Calculated properties

Task: estimate the r2SCAN result for Al3 Ca1 Pd2 (P6/mmm).
Answer: phonon energy at 50% accumulation of the 77 K electrical resistivity 15 meV